DFT results

- ScSbS₃ in P2₁/m: r2SCAN+rVV10 and r2SCAN average ħω_LO 37 meV
- indium orthovanadate-I: r2SCAN average ħω_LO 61 meV
- Ba3GeS5 in Pnma: r2SCAN+rVV10 and r2SCAN average ħω_LO 27 meV
- ilmenite-type zinc metatitanate in R3̄: r2SCAN average ħω_LO 78 meV
- silver orthothiophosphate in Pmn2₁: r2SCAN average ħω_LO 25 meV
- lead hafnium sulfide (PbHfS₃) in Pnma: r2SCAN average ħω_LO 27 meV
- ZnAg₂SiS₄ in Pmn2₁: r2SCAN average ħω_LO 36 meV
- KSmSe2 in R-3m: r2SCAN+rVV10 and r2SCAN average ħω_LO 25 meV
- scandium gallium oxide (ScGaO₃) in R3̄: r2SCAN average ħω_LO 83 meV
- lanthanum zinc titanium oxide (La₂ZnTi₂O₈) in P4̄m2: r2SCAN average ħω_LO 73 meV
- cadmium beryllium telluride (Cd₃BeTe₄) in I4̄2m: r2SCAN+rVV10 and r2SCAN average ħω_LO 22 meV
- stannic sulfite in P2₁/c: r2SCAN average ħω_LO 57 meV
- Sr3AsN in Imma: r2SCAN+rVV10 and r2SCAN average ħω_LO 33 meV
- La3YS6 in R-3: r2SCAN+rVV10 and r2SCAN average ħω_LO 38 meV
- lanthanum fluoroselenide in P6₃/mmc: r2SCAN average ħω_LO 32 meV